## CaCuSn [P4/nmm]
r2SCAN+rVV10 results
unit cell volume: 137.2 Å³
number of formula units Z: 2

## Bi$_2$AlS$_4$Cl [P2$_1$/m]
HSE06+D3 results
unit cell volume (Z = 2): 399.8 Å³

## ordered CoIn$_{0.5}$Al$_{0.5}$O$_3$ [P2$_1$/c]
r2SCAN+U results
unit cell volume (80 atoms): 748.8 Å³

## K$_2$Ca$_3$Ge$_8$ [R$\bar{3}$m]
r²SCAN results
conventional cell volume (hexagonal axes, Z = 3): 1276 Å³

## CuAu-I ordered InGaAs2 [P-4m2]
LDA results
volume of the conventional unit cell: 98.87 Å³
number of atoms in the cell: 4

## SrMgZn$_4$P$_4$ [C2/m]
r²SCAN results
cell volume V: 380.6 Å³
number of atoms in the cell: 20

## Sr$_4$Ti$_4$O$_{11}$ [Amm2]
r²SCAN results
volume of the conventional unit cell: 479.6 Å³
number of atoms in the cell: 38

## SrSc$_2$Te$_4$ [P2/m]
r²SCAN results
cell volume: 237.1 Å³
number of atoms in the cell: 7
volume per atom: 33.87 Å³

## InAl$_5$As$_4$P$_2$ [P3m1]
PBEsol results
unit cell volume (12 atoms): 273.9 Å³
volume per atom: 22.83 Å³

## Sc$_6$AlGaO [I$\bar{4}$m2]
SevenNet-0 (machine-learned potential) results
conventional cell volume (18 atoms): 333.8 Å³

## CuSe [Pmmn]
HSE06+D3(BJ) results
unit cell volume (Z = 2): 66.69 Å³
volume per atom: 16.67 Å³

## Cd$_3$ZnS$_2$Se$_2$ [P3m1]
PBEsol results
unit cell volume: 200.1 Å³
number of formula units Z: 1

## Pt$_3$Hf$_2$SnS$_{12}$ [C2/m]
r2SCAN+rVV10 results
cell volume: 766.8 Å³
number of atoms in the cell: 36

## Ni$_4$Cu$_3$In$_7$ [P3m1]
MACE-MPA-0 (machine-learned potential) results
volume of the unit cell (Z = 1): 283.9 Å³

## BS [C2/m]
optB86b-vdW results
unit cell volume (24 atoms): 338.2 Å³

## Ni2PdSnO5 [Cm]
r2SCAN+U+rVV10 results
unit-cell volume (18 atoms): 221.6 Å³